HSE06 hybrid DFT run on Hf1 O4 Zr1 in No. 7, substitutional Si on the Hf site adjacent to a vacant Hf site, ordered alloy structure (remark: Si_Hf–v_Hf(+1) can rearrange into a lower defect; the host may rearrange around Si_Hf–v_Hf(+1); a lower state of Si_Hf–v_Hf(+1) may be missing; shallow levels aren't counted) finished: maximum stable defect charge q = 1 e
r2SCAN meta-GGA run on Cr1 Ir6 Ru1 in No. 123 finished: elastic tensor component C11 = 671 GPa, elastic tensor component C12 = 126 GPa, elastic tensor component C13 = 216 GPa, elastic tensor component C33 = 567 GPa, elastic tensor component C44 = 271 GPa, elastic tensor component C66 = 175 GPa
r2SCAN+rVV10 with dielectric-dependent hybrid r2SCAN band edges run on tetragonal CuAlSe2(101)/tetragonal ZnGeP2(101) heterointerface, fit 2 (remark: this method missed its lab check) finished: band offset VBM(CuAlSe2) − VBM(ZnGeP2) = -0.48 eV
r2SCAN meta-GGA run on Cu6 Ni1 Rh1 Sr2 in No. 148 finished: elastic tensor component C11 = 140 GPa, elastic tensor component C12 = 71.6 GPa, elastic tensor component C13 = 55.2 GPa, elastic tensor component C33 = 141 GPa, elastic tensor component C44 = 22.1 GPa, elastic tensor component C14 = -9.2 GPa
r2SCAN meta-GGA run on As2 Ba1 Ni4 in No. 166 finished: modulus of the arsenic nuclear quadrupole coupling e²Qq/h = 53.1 MHz, maximum arsenic nuclear quadrupole resonance (NQR) frequency = 26.6 MHz
a dielectric-dependent hybrid + SOC run on interface of β-Al0.5In0.25Ga1.25O3 with β-(AlxGa1−x)2O3 (x = 0.25) on a (−201) β-Ga2O3 substrate finished: band offset CBM(β-Al0.5Ga1.5O3) − CBM(β-Al0.5In0.25Ga1.25O3) = 0.0614 eV, calculated bandgap of β-Al0.5In0.25Ga1.25O3 = 5.18 eV, calculated bandgap of β-Al0.5Ga1.5O3 = 5.41 eV
r2SCAN meta-GGA run on TbCu4Al8 in I4/mmm, (100) surface, ending in half a plane of Al over Al and 4 Cu and, on the other side, ending in half a plane of Al over TbAl4 finished: average surface energy = 1.19 J/m², average of the principal surface stresses (mean of both faces, tension positive) = 2.4 N/m
r2SCAN meta-GGA run on Sc6NbAl5 in Immm finished: minimum Sc–Al interatomic distance = 2.86 Å, minimum Sc–Nb interatomic distance = 2.94 Å